DFT results

r2SCAN gives Na2BO2(OH) in Pnma (at T = 300 K) a median phonon group velocity (heat-carrying modes, minimum-κ direction) of 2.4 km/s.